Crystal & Symmetry & Method & Remark & Result \\
\hline
β-Sn3N4 & P63/m & DFT (PBEsol) & - & unit cell volume 232.1 Å³; number of atoms in the cell 14 \\
AgO2 & Fd-3m, no. 227 & vdW-DF2 & - & unit cell volume 809.8 Å³; number of atoms in the cell 48 \\
alpha-bismuth & - & DFT (PBE) & - & unit cell volume (hexagonal axes, 6 atoms) 221.1 Å³ \\
ZnGe2O5 & Cmcm, no. 63 & rigid-ion Morse (force field) & - & unit cell volume (Z = 4) 340.2 Å³ \\
CuScS2 & P3m1, no. 156 & DFT (r2SCAN) & - & unit cell volume (4 atoms) 72.44 Å³ \\
Ge2Si & I4/mmm, no. 139 & r²SCAN-L & - & unit cell volume 119.0 Å³; number of atoms in the cell 6; volume per atom 19.83 Å³ \\
FeMnPt3Ni & P4mm, no. 99 & PET-OMat-S (machine-learned potential) & not the ground state & unit cell volume (Z = 1) 78.78 Å³ \\
Zr3Sb & I-4 & revTPSS & - & unit cell volume (32 atoms) 729.0 Å³ \\